According to RPBE, the (001) surface of LiZr4N5 (I4/m) (slab: large) has a ΔE_F (RPBE) of -1.644 eV.